At the r2SCAN with the gap of VASP's r2SCAN, with independent particles level, KNaGdScS4 (P2/m) (gap: own, wavelength: 193, period: 100, width: 30, height: 150) shows a film refractive index at 193 nm of 2.03 and a k_film(193 nm) of 1.28.